W2VNb (space group F-43m)
functional: r²SCAN
convex hull distance ΔE_hull: 30 meV per atom
cohesive energy: 6.81 eV/atom
density of states at the Fermi level: 0.82 per eV per atom
γ_band: 7.72 mJ/(mol K²)
volumetric mass density: 13.53 g/cc
formation energy E_f calculated with spin–orbit coupling (SOC): -0.038 eV/atom

Ga3PtY (space group I4mm)
functional: r²SCAN
convex hull distance ΔE_hull: 13 meV per atom
cohesive energy: 4.49 eV/atom
density of states at the Fermi level: 0.38 per eV per atom
γ_band: 4.45 mJ/(mol K²)
volumetric mass density: 8.73 g/cc
formation energy E_f calculated with spin–orbit coupling (SOC): -0.820 eV/atom

Ga2In2Zn (space group R-3m)
functional: r²SCAN
convex hull distance ΔE_hull: 135 meV per atom
cohesive energy: 2.26 eV/atom
density of states at the Fermi level: 0.40 per eV per atom
γ_band: 4.75 mJ/(mol K²)
volumetric mass density: 6.84 g/cc

Ni7Ge (space group Fm-3m)
functional: r²SCAN
convex hull distance ΔE_hull: 21 meV per atom
cohesive energy: 4.66 eV/atom
density of states at the Fermi level: 0.85 per eV per atom
γ_band: 16.00 mJ/(mol K²)
volumetric mass density: 9.28 g/cc

CoSb2 (space group Pnnm)
functional: r²SCAN
convex hull distance ΔE_hull: 46 meV per atom
cohesive energy: 3.35 eV/atom
density of states at the Fermi level: 0.28 per eV per atom
γ_band: 2.01 mJ/(mol K²)
volumetric mass density: 8.32 g/cc
formation energy E_f calculated with spin–orbit coupling (SOC): -0.079 eV/atom
measured: CoSb2 (P21/c): density = 8.34 g/cm³ (300 K), formation enthalpy = -54 kJ/mol (298 K)

ZnNiSr2 (space group R3m)
functional: r2SCAN+rVV10
convex hull distance ΔE_hull: 7 meV per atom
cohesive energy: 2.75 eV/atom
density of states at the Fermi level: 0.62 per eV per atom
γ_band: 5.88 mJ/(mol K²)
volumetric mass density: 4.04 g/cc

Y2CuZn (space group P4/mmm)
functional: r²SCAN
convex hull distance ΔE_hull: 20 meV per atom
cohesive energy: 3.70 eV/atom
density of states at the Fermi level: 0.62 per eV per atom
γ_band: 5.88 mJ/(mol K²)
volumetric mass density: 5.87 g/cc

ZnAu4Ba5 (space group P4/mmm)
functional: r²SCAN
convex hull distance ΔE_hull: 36 meV per atom
cohesive energy: 3.17 eV/atom
density of states at the Fermi level: 0.82 per eV per atom
γ_band: 19.4 mJ/(mol K²)
volumetric mass density: 7.96 g/cc
formation energy E_f calculated with spin–orbit coupling (SOC): -0.624 eV/atom

BaPtCu (space group P-6m2)
functional: r²SCAN
convex hull distance ΔE_hull: 82 meV per atom
cohesive energy: 4.38 eV/atom
density of states at the Fermi level: 0.35 per eV per atom
γ_band: 2.49 mJ/(mol K²)
volumetric mass density: 8.88 g/cc
formation energy E_f calculated with spin–orbit coupling (SOC): -0.478 eV/atom

LaAgAl (space group P-62m)
functional: r²SCAN
convex hull distance ΔE_hull: 44 meV per atom
cohesive energy: 3.86 eV/atom
density of states at the Fermi level: 0.65 per eV per atom
γ_band: 4.62 mJ/(mol K²)
volumetric mass density: 6.37 g/cc

Fe5V3 (space group Im-3m)
functional: r²SCAN
convex hull distance ΔE_hull: 61 meV per atom
cohesive energy: 4.73 eV/atom
density of states at the Fermi level: 0.67 per eV per atom
γ_band: 12.64 mJ/(mol K²)
volumetric mass density: 7.36 g/cc

Hf3FePt12 (space group P4/mmm)
functional: r²SCAN
convex hull distance ΔE_hull: 0.0 meV per atom
cohesive energy: 6.68 eV/atom
density of states at the Fermi level: 0.29 per eV per atom
γ_band: 10.9 mJ/(mol K²)
volumetric mass density: 19.34 g/cc
formation energy E_f calculated with spin–orbit coupling (SOC): -0.913 eV/atom